Computed values

IrAsO4 (I41md, tetragonal); DFT-r2SCAN; unit cell volume (Z = 4) 246.4 Å³
Ba2RuMnBi4 (I-4m2); DFT-PBE (remark: doubtful); unit cell volume 499.3 Å³; number of formula units Z 2
TaCeBa2O6 (C2/m, monoclinic); DFT-r2SCAN; unit cell volume 319.2 Å³; number of atoms in the cell 20; volume per atom 15.96 Å³
chalcopyrite cadmium tin diphosphide; DFT-r2SCAN; unit cell volume 408.4 Å³; number of formula units Z 4
AlY2GeSi (Imm2, orthorhombic); DFT-r2SCAN; unit cell volume 208.7 Å³; number of atoms in the cell 10; volume per atom 20.87 Å³
Sn(OH)Cl (C2/m); r2SCAN+rVV10; unit cell volume (Z = 4) 273.3 Å³
CrSi2-type niobium digermanide; DFT-r2SCAN; unit cell volume (Z = 3) 145.5 Å³
ZrMnO3 (R-3, rhombohedral); SevenNet-0 (machine-learned potential); unit cell volume (hexagonal axes, Z = 6) 384.2 Å³; volume per atom 12.81 Å³